DFT results

magnesium tetraborate in Cmcm, No. 63 | G0W0 with the Bethe-Salpeter equation (from r2SCAN) | G0W0-BSE energy of the first direct exciton 9.71 eV | computed excitonic binding energy entering the optical bandgap 0.82 eV